Formula, Symmetry, Case, experimental value, Method, Remark, Result
B2 NiHf, Pm-3m, -, -, DFT-PBEsol, -, crystal density 12.68 g/cc; average nearest-neighbor distance 2.722 Å; a-axis length 3.144 Å; average nearest-neighbor distance at the 8-coordinate Hf site 2.722 Å
Sr5In5Si, P-6m2, -, -, DFT (r2SCAN), -, ρλ product along the least favorable axis 58.8 ×10⁻¹⁶ Ω m²
ZrSn2, Fddd, -, -, DFT (r2SCAN), -, elastic constant C44 38.0 GPa; elastic constant C55 56.6 GPa; elastic constant C66 62.9 GPa
AgZn3GaS5, #1, -, -, DFT (r2SCAN), -, Pugh's ductility index (B/G) 2.51; v_l 5.09 km/s; shear wave velocity 2.60 km/s; Debye velocity 2.91 km/s; Debye temperature 317 K; lower limit of lattice thermal conductivity 0.77 W m⁻¹ K⁻¹
Ta2BC, Cmcm, -, -, DFT (r2SCAN), -, partial DOS of Ta 5d states at E_F per eV and Ta atom 0.52; partial DOS of B 2p states at E_F per eV and B atom 0.065; partial DOS of C 2p states at E_F per eV and C atom 0.13
BaZnBi2, #139, holes, -, HSE06+SOC, -, max. power factor/τ (T = 300 K) 14 ×10¹⁰ W/(m K² s); max. power factor/τ (T = 600 K) 25 ×10¹⁰ W/(m K² s); max. power factor/τ (T = 900 K) 24 ×10¹⁰ W/(m K² s)
Zr2Ta2SiGe, #63, -, -, DFT-PBEsol, doubtful: it relaxed to a cell whose proportions differ from the given one's by over 8%, isotropic aggregate V_P 5.110 km/s; v_t (polycrystal) 2.683 km/s; θ_D^el 341.0 K
Sr2NiSi2, C2/m, -, -, DFT (r2SCAN), -, imaginary dielectric function ε_2 (interband only) at 0.5 eV 33; imaginary dielectric function ε_2 (interband only) at 0.75 eV 17; imaginary dielectric function ε_2 (interband only) at 1 eV 13; imaginary dielectric function ε_2 (interband only) at 1.25 eV 11; imaginary dielectric function ε_2 (interband only) at 1.5 eV 11; imaginary dielectric function ε_2 (interband only) at 2 eV 10
P2S2Se, #71, -, -, PET-OMat-S (machine-learned potential), -, volume per atom 19 Å^3/atom
Cu2CdGeTe2S2, #5, -, -, DFT (r2SCAN), -, Δω = ω(compressed) − ω_0 of the highest Raman-active mode at 1% linear compression 17.5 cm-1
Ca2Sn, Pnma, -, -, r²SCAN+SOC, "The undoped crystal's own electrons and holes change the coefficient by 10 μV/K or more up to 10¹⁹ per cm³ at 600 K and up to 10²⁰ at 900 K, and the second set's often at heavier doping and lower temperature too. Those values, of which some even have their sign reversed, hang on the gap, and on giving electrons and holes the same relaxation time. r2SCAN usually makes a gap too narrow. HSE06 gives these bands a gap of 0.37 eV", "a-axis Seebeck coefficient α_a (undoped, T = 300 K) 423 μV K⁻¹; a-axis Seebeck coefficient α_a (undoped, T = 600 K) 226 μV K⁻¹; a-axis Seebeck coefficient α_a (undoped, T = 900 K) 144 μV K⁻¹; intrinsic Seebeck coefficient along the b axis at 300 K -557 μV K⁻¹; intrinsic Seebeck coefficient along the b axis at 600 K -357 μV K⁻¹; intrinsic Seebeck coefficient along the b axis at 900 K -284 μV K⁻¹"
Na2Ni(C5O5)2·6H2O, #2, -, -, r²SCAN+U+rVV10, -, calculated direct-gap volume deformation potential a_V 1.33 eV; logarithmic derivative of the magnetic moment with respect to volume 0.00; modulus of hydrostatic compression 21.1 GPa
Sc2V4Fe3C3, #15, -, -, DFT (r2SCAN), -, "occupation n_2p per C atom 3.3; carbon 2p band centre (filled states only, Fermi level at zero) -3.88 eV"
C10H8Br2N2Pd, #15, -, -, hybrid DFT (HSE06), -, calculated bandgap energy 3.1 eV
Ti4C3Si, #25, -, -, DFT-PBEsol, -, min. optical phonon freq. at Γ (imag. as negative) 117.6 cm-1
ZnInAsSe, #160, -, -, DFT (r2SCAN), -, "lattice thermal conductivity along the a axis at 300 K from the Boltzmann transport equation with r2SCAN 8.97 W m⁻¹ K⁻¹; b-axis lattice thermal conductivity at 300 K from the Boltzmann transport equation with r2SCAN 8.97 W m⁻¹ K⁻¹; phonon thermal conductivity along the c axis at 300 K from r2SCAN Boltzmann transport calculations 9.19 W m⁻¹ K⁻¹; thermal-conductivity-weighted median phonon mean free path at 300 K from r2SCAN BTE calculations 100.6 nm; directionally averaged lattice thermal conductivity κ_l at 300 K for a monoisotopic composition (Peierls–Boltzmann equation, r2SCAN) 9.15 W m⁻¹ K⁻¹; 4-phonon to total scattering rate ratio for heat-carrying modes (phonon BTE, r2SCAN, 300 K) 14.2 %"
Ag2SnSiS4, #31, CB electrons, -, r²SCAN+SOC, -, thermoelectric power at 900 K and a carrier density of 1e+18 cm⁻³ -693 μV K⁻¹; thermoelectric power at 900 K and a carrier density of 1e+19 cm⁻³ -495 μV K⁻¹; thermoelectric power at 900 K and a carrier density of 1e+20 cm⁻³ -300 μV K⁻¹; thermoelectric power at 900 K and a carrier density of 1e+21 cm⁻³ -127 μV K⁻¹
I41/amd In2S3(001) on P-4m2 Si3Ge(110) [diamond structure (100)], -, -, -, r²SCAN+rVV10 with HSE06 band edges, -, barrier height for holes going from In2S3 to Si3Ge -1.35 eV; barrier height for electrons going from Si3Ge to In2S3 -0.24 eV
HfZr2Pd, #63, -, -, DFT (r2SCAN), -, Fermi speed 2.35 10⁵ m/s
Si5O(PO4)6, #148, -, -, DFT (r2SCAN), without LO-TO splitting, highest phonon wavenumber at q = 0 (without LO–TO splitting) 1324 cm-1
tetragonal BaO2, I4/mmm, +4.5% shear strain between [001] and [110], "unstrained BaO2 (C11, I4/mmm): static permittivity = 10.7 (at 2 MHz)", DFT-PBEsol, -, static ε_r 16
In2AsN, #123, -, -, LAK, -, volume per atom 19 Å^3/atom
In2TeSe, P3m1, P3m1 order with 17% unlike pairs, -, HSE06+D3, -, volume per atom 33 Å^3/atom
ErNi6Si4, #187, "(0001)-oriented surface, no spin", -, DFT (r2SCAN), -, surface energy γ 2.0 J m-2
Sr2MnCrO6, P4/mmm, -, -, r²SCAN+U, -, volume per atom 11 Å^3/atom
TaCoB2, #62, -, -, DFT-PBEsol, -, E_form -0.7 eV per atom
ML SnS contacted by NbS2, -, -, -, r²SCAN+rVV10, -, work of separation without relaxation 0.483 J m-2; interface distance d 2.85 Å; contact work function 6.28 eV; sheet-induced vacuum level shift -1.29 eV
SrCa3Si2, #26, -, -, r²SCAN+SOC, "The undoped crystal's own electrons and holes change the coefficient by 10 μV/K or more up to 10¹⁸ per cm³ at 600 K and up to 10¹⁹ at 900 K, and the second set's often at heavier doping and lower temperature too. Those values, of which some even have their sign reversed, hang on the gap, and on giving electrons and holes the same relaxation time. r2SCAN usually makes a gap too narrow. HSE06 gives these bands a gap of 0.81 eV", 600 K intrinsic carrier concentration 1e+17 per cm³; 900 K intrinsic carrier concentration 2e+18 per cm³
delta-MoN, #186, -, -, r²SCAN+rVV10, -, elastic constant C33 768 GPa; elastic constant C44 263 GPa; elastic constant C66 154 GPa
Rh2TiSn, I4/mmm, -, -, DFT-PBEsol, -, E_form -0.8 eV per atom
Li2O, #225, +1.5% uniaxial strain along [001], -, PET-OMAD-S (machine-learned potential), -, min. optical phonon freq. at Γ (imag. as negative) 431.6 cm-1
RbAuSe2O8, P-1, -, -, SevenNet-0 (machine-learned potential), -, bulk modulus B_0 10 GPa